r²SCAN predicts that intermetallic Ni₃Ir [I4/mmm, No. 139] has a bare Drude plasma energy of 5.42 eV, a lowest principal unscreened plasma frequency of 4.08 eV, a plasmonic FOM (−Re ε/Im ε) at 633 nm of 0.49, a fraction of incident sunlight absorbed by an opaque specimen of 28 %, a visible transmittance T_vis at a film thickness of 10 nm of 14 % and a width of the photon-energy range with hyperbolic dispersion of 0.00 eV.
r2SCAN+U+rVV10 gives MoO₂ (molybdenum(IV) oxide) [R3m, No. 160] an average Mo Bader charge of 1.99 e and an average O Bader charge of -1.00 e.
PBEsol+DMFT gives intermetallic Co₂AgCu [I4/mmm, No. 139] a largest persistent d-electron local moment in the paramagnet of 1.512 μ_B, a largest instantaneous d-electron local moment of 1.814 μ_B and a quasiparticle mass renormalization of 7.410.
r²SCAN predicts that the 57Fe Mössbauer spectrum of intermetallic Hf₄FeAl [P4/mcc, No. 124] has a δ(Fe) relative to α-Fe of -0.55 mm/s, a Fe quadrupole splitting of -0.88 mm/s, an electric field gradient Vzz at Fe of -5.29 ×10²¹ V/m² and a η of the EFG at Fe of 0.00.